Calculated properties

Calculations on the (110) surface of Ni3CdN [Pm-3m] (ending in half a plane of Ni over NiCdN) with DFT-r2SCAN yield an electron work function of 4.60 eV. Calculations on TbIr4B4(100) [P4_2/n, no. 86] (top layer Ir, then IrB) with DFT-r2SCAN yield an electron work function of 5.42 eV. Calculations on the (110) surface of Ir2O2F3 [C2/c] (8.7 Å film) with r²SCAN+D3(BJ) yield an electron work function of 5.72 eV. With r²SCAN+rVV10, we obtain for the (0001) surface of SnSb3 [R-3m] an electron work function of 4.73 eV. With DFT-PBEsol, we obtain for W5Mo(110) [C2/m, no. 12] (12.0 Å thick) an electron work function of 4.19 eV. With DFT-r2SCAN, we obtain for CuAu2(105) [I4/mmm, no. 139] an electron work function of 4.99 eV. With r²SCAN+rVV10, we obtain for Ti4MnBi2(110) [I4/mcm, no. 140] an electron work function of 4.82 eV. Calculations on Y2RuZn(100) [P4/mmm, no. 123] (top layer a half-occupied layer of Y, then RuZn) with DFT-r2SCAN yield an electron work function of 2.83 eV. With DFT-r2SCAN, we obtain for MgAg2In(100) [Fm-3m, no. 225] (top layer a half-occupied layer of Ag, then MgIn) an electron work function of 4.19 eV. With DFT-r2SCAN, we obtain for La6Pt2N(100) [P2_1/c, no. 14] an electron work function of 2.66 eV. Calculations on SrLaGa3(130) [Cmcm, no. 63] (top layer Ga, then Ga and Sr) with DFT-r2SCAN yield an electron work function of 3.86 eV. Calculations on GdPdZn2(112) [Cmcm, no. 63] with DFT-r2SCAN yield an electron work function of 3.76 eV.